Calculated properties

PBE gives Al$_{3}$BN$_{4}$ (Cm) (remark: doubtful: the cell and its end members may not have kept one structure) a mixing enthalpy with respect to P63mc AlN and P63mc BN of 231.8 meV/atom.